DFT results

hafnium germanate (HfGeO4) (space group No. 119); DFT (PBEsol); unit cell volume 146.9 Å³; number of formula units Z 2
TiCuAl (space group Immm); AM05; volume of the unit cell (Z = 4) 171.8 Å³
TiRh2In (space group Fm-3m); DFT-LDA; unit-cell volume (Z = 4) 237.9 Å³; volume per atom 14.87 Å³
Na2PdSeS (space group No. 36); r2SCAN meta-GGA; volume of the unit cell (Z = 4) 425.8 Å³
SiN2 (space group No. 205); MACE-MPA-0 (machine-learned potential); unit-cell volume (12 atoms) 88.77 Å³; volume per atom 7.397 Å³
RuPt3 (space group No. 123); r²SCAN+SOC; conventional cell volume 59.29 Å³; number of atoms in the cell 4
Eu2Pd6B (space group Fm-3m); r2SCAN meta-GGA; unit-cell volume 600.8 Å³; number of atoms in the cell 36
Mg6Zn2BN (space group No. 123); r2SCAN meta-GGA; cell volume V 170.0 Å³; number of formula units Z 1
Ir2Bi5O12 (space group No. 12); DFT (PBEsol); unit cell volume (Z = 2) 546.2 Å³
Ti2V2Si3Pd (space group No. 47); DFT (PBEsol); unit cell volume (Z = 1) 108.2 Å³; volume per atom 13.52 Å³
GaTi3N4 (space group Pm-3m); r²SCAN+rVV10; unit cell volume 76.16 Å³; number of atoms in the cell 8
Rb3Al2(NO2)F10 (space group Pmm2); r2SCAN meta-GGA; unit cell volume (Z = 1) 281.5 Å³